Calculated properties

Within r2SCAN+rVV10, NbNiTe2 (niobium nickel telluride) [P2_1/c, #14] is found to have a 3d-projected local density of states at the Fermi level per eV per nickel atom of 0.42, a 4d-projected local density of states at the Fermi level per eV per niobium atom of 0.88, a 5s-projected local density of states at the Fermi level per eV per tellurium atom of 0.008 and a 5p-projected local density of states at the Fermi level per eV per tellurium atom of 0.19.

FeRuPtGa [F-43m] was studied in r2SCAN meta-GGA, where its 3d-projected local density of states at the Fermi level per eV per iron atom equals 0.66, its 4d-projected local density of states at the Fermi level per eV per ruthenium atom equals 0.28, its 5d-projected local density of states at the Fermi level per eV per platinum atom equals 0.26, its 4s-projected local density of states at the Fermi level per eV per gallium atom equals 0.013 and its 4p-projected local density of states at the Fermi level per eV per gallium atom equals 0.16.

Within r2SCAN meta-GGA, the Y-Ti-Pt-Ga compound Y2TiPt4Ga3 [P-4m2, #115] is found to have a 4d-projected local density of states at the Fermi level per eV per yttrium atom of 0.91, a 3d-projected local density of states at the Fermi level per eV per titanium atom of 1.90, a 5d-projected local density of states at the Fermi level per eV per platinum atom of 0.22, a 4s-projected local density of states at the Fermi level per eV per gallium atom of 0.044 and a 4p-projected local density of states at the Fermi level per eV per gallium atom of 0.44.

the Th-Rh-Ga compound ThRh2Ga [P6_3/mmc, #194] was studied in r2SCAN meta-GGA, where its 6d-projected local density of states at the Fermi level per eV per thorium atom equals 0.66, its 5f-projected local density of states at the Fermi level per eV per thorium atom equals 0.14, its 4d-projected local density of states at the Fermi level per eV per rhodium atom equals 0.29, its 4s-projected local density of states at the Fermi level per eV per gallium atom equals 0.036 and its 4p-projected local density of states at the Fermi level per eV per gallium atom equals 0.39.

the Pd-Cu-Al compound PdCu3Al2 [C2/m, #12] was studied in r2SCAN meta-GGA, where its 4d-projected local density of states at the Fermi level per eV per palladium atom equals 0.18, its 3d-projected local density of states at the Fermi level per eV per copper atom equals 0.10 and its 3p-projected local density of states at the Fermi level per eV per aluminum atom equals 0.34.

Ag3Zn4 [Immm] was studied in r2SCAN meta-GGA, where its 4d-projected local density of states at the Fermi level per eV per silver atom equals 0.033 and its 3d-projected local density of states at the Fermi level per eV per zinc atom equals 0.004.

the Mg-Rh-Zn compound MgRh2Zn6 [C2/m, #12] was studied in r2SCAN meta-GGA, where its 4d-projected local density of states at the Fermi level per eV per rhodium atom equals 0.47 and its 3d-projected local density of states at the Fermi level per eV per zinc atom equals 0.008.

Hf2ZrNbO [P4/mmm] was studied in r2SCAN meta-GGA, where its 5d-projected local density of states at the Fermi level per eV per hafnium atom equals 0.43, its 4d-projected local density of states at the Fermi level per eV per zirconium atom equals 0.46, its 4d-projected local density of states at the Fermi level per eV per niobium atom equals 0.82 and its 2p-projected local density of states at the Fermi level per eV per oxygen atom equals 0.025.

Within r2SCAN+rVV10, AgCu2SnTe4 (silver copper tin telluride) [I-42m, #121] is found to have a 4d-projected local density of states at the Fermi level per eV per silver atom of 0.19, a 3d-projected local density of states at the Fermi level per eV per copper atom of 0.37, a 5s-projected local density of states at the Fermi level per eV per tin atom of 0.014, a 5p-projected local density of states at the Fermi level per eV per tin atom of 0.080, a 5s-projected local density of states at the Fermi level per eV per tellurium atom of 0.010 and a 5p-projected local density of states at the Fermi level per eV per tellurium atom of 0.60.

Within r2SCAN meta-GGA, Ba2Ag3Ga5 [Ibam] is found to have a 5d-projected local density of states at the Fermi level per eV per barium atom of 0.53, a 4d-projected local density of states at the Fermi level per eV per silver atom of 0.067, a 4s-projected local density of states at the Fermi level per eV per gallium atom of 0.043 and a 4p-projected local density of states at the Fermi level per eV per gallium atom of 0.49.

NaPt5Ge2 [Immm] was studied in r2SCAN meta-GGA, where its 5d-projected local density of states at the Fermi level per eV per platinum atom equals 0.30, its 4s-projected local density of states at the Fermi level per eV per germanium atom equals 0.039 and its 4p-projected local density of states at the Fermi level per eV per germanium atom equals 0.30.

Within r2SCAN meta-GGA, Sc5Pd2In4 [Pbam] is found to have a 3d-projected local density of states at the Fermi level per eV per scandium atom of 0.66, a 4d-projected local density of states at the Fermi level per eV per palladium atom of 0.091, a 5s-projected local density of states at the Fermi level per eV per indium atom of 0.022 and a 5p-projected local density of states at the Fermi level per eV per indium atom of 0.25.